Calculated properties

When a (100)-oriented film of Mg2Ru2Sn (thickness: approx. 10 Å, indexing: ordered cell, substitution: Ag for outermost Mg) is calculated with HSE06 (remark: doubtful: the cells may be in different spin or electronic states, so their differences needn't come from the stated change), the work function is 4.30 eV.